When GaCu₂LuS₄ [I-4] is calculated with HSE06, the lowest q = 0 optical phonon frequency ν_opt (minus sign if imaginary) is 62.60 cm-1.

We ran r2SCAN on Fe₉Co₂Mn [P4/mmm] (remark: doubtful: it relaxed to a cell whose proportions differ from the given one's by over 8%) and found that its lowest q = 0 optical phonon frequency ν_opt (minus sign if imaginary) is 71.27 cm-1.